DFT results

Ta4ReWMn2 [Pmm2] was studied in PBEsol, where its volume equals 15.1 Å³/atom.

hexagonal La6NiIn2 [P-62m, hexagonal] was studied in r2SCAN, where its volume equals 31.6 Å³/atom.

orthorhombic MgRu2Si [Cmcm, orthorhombic] was studied in r2SCAN, where its volume equals 14.2 Å³/atom.

hexagonal CaIn2Bi2 [P63/mmc, hexagonal] was studied in r2SCAN, where its volume equals 34.4 Å³/atom.

Sn4TeS7 [P3m1] was studied in rVV10, where its volume equals 25.0 Å³/atom.

Within rVV10, trigonal ZrNb2Te6 [P-31m, trigonal] is found to have a volume of 28.8 Å³/atom.

hexagonal ZrFeSi [P-62m, hexagonal] was studied in r2SCAN, where its volume equals 15.3 Å³/atom.

Within r2SCAN, tetragonal CoPdP [P4/nmm, tetragonal] is found to have a volume of 12.4 Å³/atom.

Within r2SCAN, tetragonal HfFeRuGa [I-4m2, tetragonal] is found to have a volume of 14.7 Å³/atom.

Ca2AuZn [Amm2] was studied in r2SCAN, where its volume equals 25.6 Å³/atom.

Within r2SCAN+U, cubic CaUF6 [Fm-3m, cubic] is found to have a volume of 21.9 Å³/atom.

Within LDA, tetragonal Ta2Rh [I4/mcm, tetragonal] is found to have a volume of 16.4 Å³/atom.